LaFe2B2 (Fddd); DFT (PBE); net magnetic moment 0.06 μB per formula unit